When a nanosheet of InGaSe₃ [P2₁/m] (2-layer slab) is calculated with rVV10, the mean distance to the nearest neighbour is 2.516 Å, the height between the outermost atoms is 7.910 Å and the mean spacing of the layers is 4.920 Å. We ran r2SCAN on MgHg₂Te₃ [P3̄m1] (same cell size and shape as CdHg₂Te₃) and found that its mean distance to the nearest neighbour is 3.018 Å and its mean distance from the Mg site to its 6 nearest neighbours is 2.994 Å. When YCo2SiAs [I4mm] (on the lattice of YCo2SiP) is calculated with r2SCAN, the mean distance to the nearest neighbour is 2.381 Å and the mean distance from the As site to its 5 nearest neighbours is 2.312 Å. When Ti₂CuPdAl₂ [C2/m] (same cell size and shape as Zr₂CuPdAl₂) is calculated with r2SCAN, the mean distance to the nearest neighbour is 2.734 Å and the mean distance from the Ti site to its 16 nearest neighbours is 3.093 Å. We ran r2SCAN on CuV3O8 [C2/m] (+1% biaxial strain in the (010) plane, other dimensions held) and found that its mean distance to the nearest neighbour is 1.735 Å, its shortest distance from Cu to its first shell of neighbours is 1.891 Å and its longest distance from Cu to its first shell of neighbours is 1.891 Å. When Ti₂ZrC₃ [Immm] (same cell size and shape as Ti₂VC₃) is calculated with r2SCAN, the mean distance to the nearest neighbour is 2.092 Å and the mean distance from the Zr site to its 6 nearest neighbours is 2.172 Å. When NbNiB₂(001) [Pnma] (12.2 Å thick film) is calculated with r2SCAN, the mean distance to the nearest neighbour is 1.988 Å, the distance between the film's outermost nuclei is 10.82 Å and the shortest distance between two atoms is 1.710 Å. We ran r2SCAN+D3(BJ) on a nanosheet of CuSe₂Cl [P2₁/c] (2-layer slab) and found that its mean distance to the nearest neighbour is 2.281 Å, its height between the outermost atoms is 7.954 Å and its mean spacing of the layers is 5.086 Å. When vacancy-ordered double perovskite cesium hexachlorotellurate(111) (6.0 Å thick film) is calculated with r2SCAN, the mean distance to the nearest neighbour is 2.790 Å, the distance between the film's outermost nuclei is 2.922 Å and the shortest distance between two atoms is 2.558 Å. When Ti3TaZn2 [P-3m1] (on the lattice of Ti3TaSn2) is calculated with r2SCAN, the mean distance to the nearest neighbour is 2.764 Å and the mean distance from the Zn site to its 11 nearest neighbours is 2.931 Å. When MgAg₂GeTe₄(100) [I4̄2m] (9.5 Å thick film) is calculated with HSE06, the mean distance to the nearest neighbour is 2.631 Å, the distance between the film's outermost nuclei is 9.712 Å and the shortest distance between two atoms is 2.545 Å. We ran PBEsol on a (110)-cut slab of IrPtGe₄ (≈8 Å thick, Ir → Co substitution at the outermost Ir sites) and found that its mean distance to the nearest neighbour is 2.434 Å, its height between the outermost atoms is 6.317 Å and its distance from a replaced site to the nearest atom of the rest of the film is 2.328 Å. We ran r2SCAN on SrLa₂Ag(110) [P4mm] (8.0 Å thick film) and found that its mean distance to the nearest neighbour is 3.274 Å, its distance between the film's outermost nuclei is 5.826 Å and its shortest distance between two atoms is 3.124 Å. We ran r2SCAN on BaMgAuGa₂(010) [Imm2] (11.4 Å thick film) and found that its mean distance to the nearest neighbour is 2.803 Å, its distance between the film's outermost nuclei is 9.424 Å and its shortest distance between two atoms is 2.560 Å. We ran r2SCAN on sodium thioarsenate (Na₃AsS₄) [Pmn2₁] (same cell size and shape as Ag₃AsS₄) and found that its mean distance to the nearest neighbour is 2.389 Å and its mean distance from the Na site to its 4 nearest neighbours is 2.804 Å. We ran r2SCAN on Al₄NbGa₃ [I4/mmm] (same cell size and shape as Zr₄NbGa₃) and found that its mean distance to the nearest neighbour is 2.803 Å and its mean distance from the Al site to its 14 nearest neighbours is 3.117 Å.